CaAl2O(BO3)2 (space group R-3c) by r²SCAN => specific heat c at room temperature 0.806 J/g·K
CaCrP2O7 (space group P-1) by r2SCAN+U => specific heat c at room temperature 0.688 J/g·K
SnS2 (space group Fd-3m) by r²SCAN => specific heat c at room temperature 0.375 J/g·K
NaCl-type BaO by r²SCAN => specific heat c at room temperature 0.314 J/g·K